Simulation summary

According to an optimally tuned hybrid (PBE-based, with a spin-orbit correction), ilmenite-type MgSnO3 (space group R-3) has a calculated E_g^dir − E_g (optimally tuned hybrid) of 0.22 eV.

At the an optimally tuned hybrid (PBE-based, with a spin-orbit correction) level, tetragonal MgZrN2 (space group No. 141) shows a calculated E_g^dir − E_g (optimally tuned hybrid) of 0.00 eV.